formula	space group	system	functional	work function [eV]
ScSe (scandium selenide)	No. 194	(101̄0) surface plane	DFT-r2SCAN	3.59